DFT results

Y3InN4 (P3m1) by DFT (r2SCAN) -> total magnetic moment per atom 0.01 μ_B/atom
Nb2VSe4 (C2/m) by DFT (r2SCAN) -> density of electronic states at ε_F 0.31 per eV per atom
Y2Zn3Ge (Fmmm, no. 69), (010) slab, top layer YZn2, then YZnGe by DFT (r2SCAN) -> work function Φ 4.17 eV
Mg2Zn3Se4Te (Imm2), at 4 GPa by DFT (r2SCAN) -> maximum distance from Zn to its first-shell neighbors 2.561 angstrom, ΔV/V -6.153 %
I-42d AgInTe2(001)/P-4m2 HgCdTe2(001) [zincblende (100)] stack by r2SCAN+rVV10 with dielectric-dependent hybrid r2SCAN band edges (remark: not checked against measurements) -> E_v(AgInTe2) - E_v(HgCdTe2) 0.13 eV, E_c(AgInTe2) - E_c(HgCdTe2) 0.56 eV
RbCeMnSe3 (Cmcm, no. 63) by r2SCAN+rVV10 shifted to the HSE06 gap -> long-wavelength limit of the optical refractive index n_∞ 2.11, optical dielectric constant 4.44, index of refraction at 589 nm 2.18, static electronic birefringence 0.143, birefringence Δn at 589 nm 0.171, V_d 19
RuGa3 (P42/mnm, no. 136) by DFT (r2SCAN) -> incompressibility 123 GPa
KAg2PSe3S (Cm, no. 8) by r2SCAN + spin-orbit coupling -> r2SCAN+SOC band gap 0.91 eV